rigid-ion Morse (force field) run on CaO₃Ti (space group R3̄) finished: conventional cell volume (hexagonal axes) = 370.7 Å³, number of formula units Z = 6
r2SCAN+rVV10 run on BiLiS₂ (space group R3̄m) finished: conventional cell volume (hexagonal axes) = 254.2 Å³, number of atoms in the cell = 12
r2SCAN meta-GGA run on KSi₁₈C₁₈H₁₂Br (space group P312) finished: cell volume V (Z = 1) = 598.5 Å³
r2SCAN meta-GGA run on Na₃O₁₂PSi₂Ti₂ (space group Cc) finished: cell volume (Z = 4) = 968.0 Å³, volume per atom = 12.10 Å³
MACE-MPA-0 (machine-learned potential) run on SrCaSi4 (space group I-4m2) finished: cell volume V = 259.3 Å³, number of formula units Z = 2
r2SCAN+D4 run on In8P7As (space group F-43m) finished: unit cell volume (64 atoms) = 1653 Å³
r2SCAN+rVV10 run on CdCl₃Cu (space group R3̄c) finished: unit cell volume (hexagonal axes, 30 atoms) = 663.9 Å³
AM05 run on NdPt₂ (space group Fd3̄m) finished: unit cell volume (Z = 8) = 453.1 Å³
r2SCAN meta-GGA run on F₄S₃SeZn₄ (space group P1) finished: cell volume V (12 atoms) = 240.7 Å³
r2SCAN+rVV10 run on Rb3TlNp3S8 (space group R-3m) finished: unit cell volume (hexagonal axes, Z = 3) = 1331 Å³
GGA-PBE run on BaSrHf2O6 (space group Pmm2) finished: unit cell volume = 145.9 Å³, number of formula units Z = 1, volume per atom = 14.59 Å³
AM05 run on A15 Cr₃Si finished: cell volume V (8 atoms) = 88.80 Å³
BLYP run on SrAg2Sn3 (space group P6/mmm) finished: volume of the unit cell = 177.8 Å³, number of atoms in the cell = 6
GGA-PBEsol run on Na2TaNbO6 (space group Pmm2) finished: cell volume V = 123.3 Å³, number of atoms in the cell = 10, volume per atom = 12.33 Å³
r2SCAN+U+rVV10 run on Ca₂Cl₈MnNa (space group P2/m) finished: volume of the conventional unit cell = 303.1 Å³, number of atoms in the cell = 12, volume per atom = 25.26 Å³
HSE06 hybrid DFT run on AsNi₅V (space group P4/mmm) (remark: doubtful) finished: unit-cell volume = 84.40 Å³, number of atoms in the cell = 7
GGA-PBEsol run on Co₅TaV₂ (space group I4/mmm) finished: conventional cell volume (16 atoms) = 182.9 Å³
OFR2 run on C₂CoLu (space group Amm2) finished: cell volume V = 89.68 Å³, number of formula units Z = 2, volume per atom = 11.21 Å³
r2SCAN meta-GGA run on Al₂B₂BaO₇ (space group R32) finished: unit-cell volume (hexagonal axes) = 535.6 Å³, number of formula units Z = 3, volume per atom = 14.88 Å³
r2SCAN meta-GGA run on CaMoO₅Sr (space group P1) finished: unit cell volume (Z = 1) = 129.5 Å³
OFR2 run on LiLuO₆Si₂ (space group R3̄) finished: cell volume V (hexagonal axes) = 310.8 Å³, number of formula units Z = 3
DFT-LDA run on Zn4SeTe3 (space group I-42m) finished: unit-cell volume = 410.4 Å³, number of atoms in the cell = 16, volume per atom = 25.65 Å³
r2SCAN+SOC run on LaSSeTl (space group R3m) finished: unit-cell volume (hexagonal axes, 12 atoms) = 370.2 Å³
PET-OMat-S (machine-learned potential) run on GeSi (space group R3m) finished: volume of the conventional unit cell (hexagonal axes) = 526.7 Å³, number of atoms in the cell = 24, volume per atom = 21.95 Å³